Simulation summary

## Bi2EuIO4 [P4/mmm]
DFT-r2SCAN results
largest on-site spin moment: 5.891 Bohr magnetons

## Br5CdPd [C2/c]
r2SCAN+rVV10 results
enthalpy of formation: -0.60 eV/atom

## RbEuP4O12 [P21/c]
DFT-r2SCAN results
log-log slope of magnetic moment versus volume: 0.10
hydrostatic bulk modulus: 55.7 GPa

## CuGaSiSe4 [I-4]
DFT-r2SCAN results
C16: -0.4 GPa

## Al4CuPdSr2 [Amm2]
DFT-r2SCAN results
EFG Vzz (Pd): 6.77 ×10²¹ V/m²
ηQ(Pd): 0.25
magnitude of the Pd quadrupole coupling constant: 108 MHz
Pd NQR frequency ν_NQR (highest line): 32.0 MHz
EFG Vzz (Cu): -1.92 ×10²¹ V/m²
ηQ(Cu): 0.96

## Zr2SiAs3 [P-4m2]
r2SCAN+rVV10 results
atomic volume: 18.4 Å³/atom

## C10H8CdN2O4S [P-42_1m], conduction-band electrons
r2SCAN with spin–orbit coupling results
remark: The electrons are so heavy that they may hop rather than move in bands, which the calculation assumes
(PF/τ)_max (300 K): 4.8 ×10¹⁰ W/(m K² s)
(PF/τ)_max (600 K): 3.3 ×10¹⁰ W/(m K² s)
(PF/τ)_max (900 K): 2.4 ×10¹⁰ W/(m K² s)

## HfPt2Se8Sn [P2/m]
r2SCAN+rVV10 results
lattice constant a: 6.391 Å
unit cell dimension b: 3.762 Å
unit cell dimension c: 11.88 Å
mass density: 7.666 g/cm³
average distance from each atom to its closest neighbor: 2.560 Å
lattice angle β of the conventional cell: 90.00 °

## CdNaP [F-43m]
PET-MAD-S 1.6 (machine-learned potential) results
enthalpy of formation: -0.43 eV/atom

## MnNa2O15P5 [P2_1/m]
r2SCAN+U results
antiferromagnetic-to-paramagnetic transition temperature: 2.5 K
magnetic transition temperature (MFA): 11 K
θCW: -11 K
bandwidth of spin-wave excitations: 1.5 meV
highest magnon speed: 1.1 km s⁻¹
velocity of the slowest spin waves: 0.07 km s⁻¹

## Mg7NiO8 [P4/mmm], (201) surface, ending in Mg2O2 over MgNiO2, from the bulk band edges
r2SCAN+U results
VBM depth below vacuum: 5.22 eV

## a-Hf2Si2N2O5, point defect Os_Hf
DFT-HSE06 results
remark: this method missed its lab check in oxides; a learned potential made the glass
spread (1σ) across sites of the vertical defect level above Ev for charge +2 to +1: 0.68 eV
spread (1σ) across sites of the vertical defect level above Ev for charge +1 to 0: 0.36 eV
spread (1σ) across sites of the vertical defect level above Ev for charge 0 to +1: 0.19 eV
spread (1σ) across sites of the vertical defect level above Ev for charge 0 to -1: 0.29 eV
spread (1σ) across sites of the vertical defect level above Ev for charge -1 to 0: 0.37 eV
spread (1σ) across sites of the vertical defect level above Ev for charge -1 to -2: 0.48 eV

## AlBiO2 [C2/m]
DFT-HSE06 results
atomic volume: 13.6 Å³/atom

## Ir5InGa4 [P4/mmm], (110) surface, 8.5 Å film
HISS results
D(E) averaged from about 0.2 eV below to about 0.2 eV above EF: 0.293 states/eV per atom

## Co2RuSc3 [P4/mmm]
DFT-r2SCAN results
L* (CIELAB colour): 74
a* (CIELAB colour): -3
b* (CIELAB color): -2
chroma C*: 3

## MgAuGa [Pnma]
DFT-r2SCAN results
enthalpy of formation: -0.44 eV/atom

## Ca4GeP4 [P4_2/nmc], point defect Ge_P, optimal growth conditions for forming the defect
r2SCAN with HSE06 band edges results
remark: further charges may be stable
formation energy at the VBM for charge state +3: 0.17 eV
formation energy at the VBM for charge state +2: 0.95 eV
formation energy at the VBM for charge state +1: 0.70 eV
formation energy at the VBM for charge state 0: 1.00 eV
formation energy at the VBM for charge state -1: 2.01 eV

## GaGePtSc [C2/m]
DFT-r2SCAN results
Sc 3d PDOS at EF (states/eV/Sc atom): 0.68
Pt 5d PDOS at EF (states/eV/Pt atom): 0.27
Ga 4s PDOS at EF (states/eV/Ga atom): 0.092
Ga 4p PDOS at EF (states/eV/Ga atom): 0.22
Ge 4s PDOS at EF (states/eV/Ge atom): 0.087
Ge 4p PDOS at EF (states/eV/Ge atom): 0.17

## CdCu2SSe3Si [Cm]
r2SCAN with spin–orbit coupling results
remark: The undoped crystal's own electrons and holes change the coefficient by 10 μV/K or more up to 10¹⁸ per cm³ at 900 K, and the second set's often at heavier doping and lower temperature too. Those values hang on the gap, and on giving electrons and holes the same relaxation time. r2SCAN usually makes a gap too narrow. HSE06 gives these bands a gap of 1.64 eV
σ/τ (undoped, 600 K): 0.00093 ×10¹⁸ per Ω m s
σ/τ (undoped, 900 K): 0.034 ×10¹⁸ per Ω m s

## CdCuZn2 [P4/mmm], constrained to the AgCuZn2 lattice
DFT-PBEsol results
D(E) averaged from about 0.2 eV below to about 0.2 eV above EF: 0.164 states/eV per atom
Drude ħω_p (rms average over x, y and z): 8.370 eV
free-carrier plasma energy in the ab plane: 8.701 eV
ħω_p,c: 7.663 eV
directionally averaged resistivity–mean free path product: 10.70 10⁻¹⁶ Ω m²
basal-plane ρλ: 9.996 10⁻¹⁶ Ω m²

## CsPbVSe4 [P21/c]
DFT-HSE06 results
calculated band gap Eg: 2.10 eV

## La4MgTe7 [Cm]
DFT-HSE06 results
calculated smallest direct gap: 1.27 eV
bandgap calculated with spin–orbit coupling (SOC): 0.68 eV
calculated minimum vertical band gap in the presence of SOC: 1.17 eV

## zinc chloroborate [R3c]
DFT-r2SCAN results
effective mass of electrons: 0.61 m₀

## Br6Rb2W [C2/m]
r2SCAN+U+rVV10 results
C44: 4.6 GPa
C55: 4.4 GPa
C66: 9.7 GPa
C15: -4.9 GPa
C25: 4.9 GPa
C35: -0.1 GPa

## B2La3N5 [P2_1/c]
DFT-r2SCAN results
effective mass of electrons: 1.10 m₀

## AgAuZr6 [Pm-3]
DFT-r2SCAN results
C11: 209 GPa
C12: 67.1 GPa
C44: 34.8 GPa

## Hf2MnRu [Fm-3m]
r2SCAN with spin–orbit coupling results
spin magnetization: 0.20 T

## AgAu2MgSr [I-4m2]
DFT-r2SCAN results
Ag 4d electron count per atom (filled states): 9.9
centroid of the occupied Ag 4d PDOS (EF = 0): -4.85 eV
Au 5d electron count per atom (filled states): 9.8
centroid of the occupied Au 5d PDOS (EF = 0): -4.72 eV

## BaCoNb2O8 [P-1]
r2SCAN+U results
largest spin magnetic moment in an atom-centered sphere: 0.91 Bohr magnetons

## CaLaAgSi3 [Fmmm]
DFT-r2SCAN results
EFG Vzz (Ca): -0.13 ×10²¹ V/m²
ηQ(Ca): 0.49
magnitude of the Ca quadrupole coupling constant: 0.131 MHz
Ca NQR frequency ν_NQR (highest line): 0.027 MHz
EFG Vzz (La): 1.82 ×10²¹ V/m²
ηQ(La): 0.57

## P63/mmc Tl(10-11) on Im-3m Ta(110), fit 2
r2SCAN+rVV10 results
W_sep: 2.15 J/m²
shortest nearest-neighbor distance across the interface: 3.00 Å
work function of Tl minus that of Ta: -1.35 eV

## ordered Hf0.5Zr0.5O2 [Pc], Mg_Hf–Sc_Hf pair, compositionally ordered alloy
DFT-HSE06 results
remark: the host may rearrange around Mg_Hf–Sc_Hf(+2); shallow levels aren't counted
most positive stable net charge: 2 e